Simulation summary

rev-vdW-DF2 run on AlAsGa3Sb3 (space group Pmm2, #25) (remark: doubtful: it includes the strain energy of another functional's geometry) finished: formation energy from the elements = -0.18 eV/atom
DFT-r2SCAN run on IrSbY (space group Pnma, #62) finished: EFG tensor eigenvalue Vzz for Y = 0.61 ×10²¹ V/m², EFG tensor eigenvalue Vzz for Sb = 7.40 ×10²¹ V/m², EFG asymmetry (Sb) = 0.32, abs(CQ) for Sb = 97.2 MHz, maximum antimony nuclear quadrupole resonance (NQR) frequency = 28.6 MHz